First-principles data

crystal	symmetry	theory	result
Ag1 O7 S2	P-1	r2SCAN and HSE06	strongest infrared line 1102 cm-1; strongest infrared line's intensity 3532 km/mol; total infrared intensity 9788 km/mol; highest polar longitudinal frequency 1350 cm-1
I6 Li1 Rb3 Tl2	C2/m	r2SCAN+rVV10	mean Bader charge (Rb) 0.81 e; mean Bader charge (Li) 0.93 e; mean Bader charge (Tl) 0.58 e; mean Bader charge (I) -0.76 e